DFT results

Compound; Symmetry; Method; E_above_hull [meV per atom]; Cohesive energy (E_coh) [eV atom⁻¹]; Density of states at the Fermi level [per eV per atom]; Unenhanced Sommerfeld coefficient γ [mJ/(mol K²)]; Volumetric mass density [g cm⁻³]; DFT+SOC formation energy [eV atom⁻¹]
SnAlMg14; Amm2; r2SCAN; 49; 1.93; 0.39; 14.6; 2.28; -0.003
Rh5Sb; Cmmm; r2SCAN; 56; 5.09; 1.07; 15.06; 12.03; -0.127